At the DFT-PBEsol level, BaSr4N2S2 [C2/m] (remark: doubtful) shows an orientationally averaged electronic relative permittivity ε_r,∞ of 6.159 and an orientationally averaged refractive index in the long-wavelength limit of 2.482.

At the DFT-r2SCAN level, monoclinic Y3Cu4Al7 [C2/m] shows an intraband plasma frequency of 3.45 eV, a v_F,rms of 4.75 ×10⁵ m/s, a ρ·λ of 20.7 ×10⁻¹⁶ Ω m², a minimum plasma frequency of 3.13 eV, a maximum Drude plasma frequency of 3.98 eV and a ρλ along the most favorable axis of 16.2 ×10⁻¹⁶ Ω m².

According to DFT-HSE06, monoclinic Cs3GeS3 [C2/m] has a calculated bandgap of 3.10 eV.

At the DFT-r2SCAN level, tetragonal CuGaAlO4 [P4122] (T/K = 600) shows a lattice thermal conductivity along the a axis of 7.6 W/(m K), a κ_L along b of 7.6 W/(m K) and a lattice thermal conductivity along [001] of 6.0 W/(m K).